| compound | symmetry | system | method | remark | result |
|---|---|---|---|---|---|
| Ba2Pt3CuSb4 | P-4m2, tetragonal | - | r2SCAN | - | unscreened Drude plasma energy 3.92 eV; smallest principal Drude plasma energy ħω_p 2.51 eV; first (lowest) plasmon energy 12.42 eV; solar absorptivity of the opaque material 46 %; visible transmittance T_vis at a film thickness of 10 nm 40 %; spectral width of the hyperbolic regime 0.00 eV |
| Sc4Ag2HgAl | R-3m, rhombohedral | - | PET-OMat-S (machine-learned potential) | - | B0 78 GPa |
| Ba3Te2 | R-3m, rhombohedral | - | r²SCAN+rVV10 | - | B0 21 GPa |
| LuTa/amorphous SiO2 stack | - | - | r²SCAN with HSE06 band edges | a learned potential made the glass; doubtful | Schottky barrier Φp 5.886 eV |
| AgCuTiTe3 | C2/m, monoclinic | - | r²SCAN+rVV10 | - | rigidity modulus 22.9 GPa; Young's modulus E 59.1 GPa; negative ratio of transverse to axial strain 0.29; density ρ 6.79 g/cm^3; bulk modulus under hydrostatic loading 44.8 GPa; universal anisotropy index A^U 1.1 |
| SrAl2P2 | P63/mmc, hexagonal | - | r2SCAN | - | strontium phonon band centre 124 1/cm; aluminum phonon band centre 272 1/cm; phosphorus phonon band centre 265 1/cm |
| kyawthuite (bismuth antimonate) | - | tungsten-for-antimony substitution (WSb) | DD-RSH-CAM | - | ε(+1/0) − Ev 3.59 eV; ε(0/-1) − Ev 4.44 eV |
| CaAsO2Cl | P21/m | - | HSE06 | - | theoretical electronic band gap 4.79 eV |
| Cs2RbInP2 | Ibam | In on Rb's site | r²SCAN+rVV10 with HSE06 band edges | - | no. of unpaired e⁻ (charge +2) 0.00; no. of unpaired e⁻ (charge +1) 1; no. of unpaired e⁻ (charge 0) 0.00 |
| TlBaSrYCu2O7 | Pm, monoclinic | - | r2SCAN | - | distance to the convex hull 0.0 meV atom⁻¹; atomisation energy per atom 4.99 eV per atom; density ρ 6.98 g/cm^3; spin-orbit-corrected formation energy per atom -2.086 eV per atom |
| Hf2TiC3 | P-3m1 | - | r2SCAN | - | absorptive part of the interband relative permittivity at 3 eV 12; absorptive part of the interband relative permittivity at 5 eV 9.6 |
| RbInS2 | C2/c | on the r2SCAN+rVV10 structure | G₀W₀@HSE06 | - | theoretical electronic band gap 4.17 eV |
| La3Pd6Sn5 | Pmmn, orthorhombic | - | r2SCAN | - | Fermi-level DOS including spin-orbit effects 0.48 per eV per atom |
| K2USnTe4 | P2/m, monoclinic | - | HSE06 | - | theoretical electronic band gap 1.18 eV |
| ZnMnSnN3 | C222, orthorhombic | - | HSE06 | - | theoretical lowest direct bandgap 1.77 eV |
| BaSrMgAs2 | Cmc21, orthorhombic | - | r²SCAN and r²SCAN+rVV10 | - | refractive index na (E ∥ a) 2.791; refractive index nb (E ∥ b) 2.773; refractive index nc (E ∥ c) 2.789 |
| ordered Hf0.25Zr0.75CoPdIn | P-43m, cubic | - | MACE-MPA-0 (machine-learned potential) | without LO-TO splitting | maximum zone-center phonon frequency (no LO-TO splitting) 183 1/cm |
| In2SbPS6 | Pmn21 | - | PBEsol | - | average volume per atom 22.9 Å3/atom |
| V2Fe4BeSi | R-3m, rhombohedral | (01-15) surface, spin-restricted | r2SCAN | - | work function φ 4.61 eV |
| MnPt5 | Cmmm, orthorhombic | (100) surface, 7.7 Å slab | r2SCAN | doubtful: it includes the strain energy of another functional's geometry | γ_surf 2.11 J/m2 |
| Cs2Ce2CdS6 | C2/m | - | HSE06 | - | theoretical lowest direct bandgap 2.36 eV; theoretical band gap with SOC 2.22 eV |
| Tl2FBr | R-3m | - | LDA | - | theoretical minimum direct band gap 1.983 eV |
| SrNiN3 | C2/m, monoclinic | - | r²SCAN shifted to the HSE06 gap | - | index of refraction for b-polarized light (589 nm) 2.34; real part of the refractive index at 589 nm with the electric field 3° off the a axis 3.03; refractive index approximately perpendicular to (001) at a wavelength of 589 nm 4.16 |
| MnRh2O4 | P2/m, monoclinic | - | r²SCAN+U | - | ΔHf -1.19 eV per atom |
| Sr5CaSe6 | C2/m | - | r²SCAN+rVV10 | - | phonon free energy Fph(50 K) 23 meV atom⁻¹; phonon free energy Fph(100 K) 17 meV atom⁻¹; phonon free energy Fph(200 K) -6 meV atom⁻¹; phonon free energy Fph(298 K) -42 meV atom⁻¹; phonon free energy Fph(600 K) -194 meV atom⁻¹; phonon free energy Fph(1000 K) -457 meV atom⁻¹ |
| RbTl2TiBr6 | P-1, triclinic | - | r²SCAN+U+rVV10 | - | valence band effective density of states Nv at room temperature 7.3e+19 per cm³; energy offset ΔE to the next same-spin valence band 0.94 eV; absolute energy difference between the majority- and minority-spin VBMs 0.94 eV |
| CaVF7 | P21/m, monoclinic | - | r²SCAN+SOC | - | hole-band spin splitting 0.00 meV; linear spin-splitting coefficient for holes 0.00 eV Å; conduction-electron spin splitting 0.00 meV; spin-splitting coefficient αCB 0.00 eV Å |
| Pt10Ag7GaB2 | Cm, monoclinic | (001) surface, slab: large | RPBE | - | adsorption energy of atomic carbon at the GGA-RPBE level 5.17 eV; ΔE_CH3* (RPBE) 1.44 eV; C adsorption energy minus CH3 adsorption energy (RPBE) 3.73 eV |
| amorphous Hf71Ta12Al10Zr7 oxide | - | - | r²SCAN+rVV10 | a learned potential made the glass | density ρ 8.54 g/cm^3 |
| ordered Hg0.25Cd0.5Zn0.25Se | P-42m, tetragonal | temperature: 300 | Boltzmann equation in r²SCAN+rVV10 | - | direction-averaged lattice contribution to the thermal conductivity at room temperature from Boltzmann transport theory at the r2SCAN level 1.28 W/m·K; lattice contribution to the thermal conductivity along the least conducting axis at room temperature, calculated by solving the BTE with the r²SCAN functional 1.23 W/m·K; r2SCAN Boltzmann-transport lattice thermal conductivity anisotropy (highest/lowest direction) at room temperature 1.13; mean phonon Γ/ω (r2SCAN+vdW, 300 K) 3.9 %; ratio of coherence conductivity κc to total lattice thermal conductivity κL at room temperature (BTE with the r2SCAN functional) 9.01 % |
| spinel CdSc2Se4 | - | zirconium-for-scandium substitution (ZrSc) | HSE06 | - | ε(+1/0) − Ev 1.34 eV; Ec − ε(+1/0) 0.01 eV |
| C16H26Cl4N2O8Pt | P-1, triclinic | - | HSE06 | - | theoretical lowest direct bandgap 3.71 eV; theoretical band gap with SOC 3.50 eV; theoretical smallest same-k valence-to-conduction gap with SOC 3.50 eV |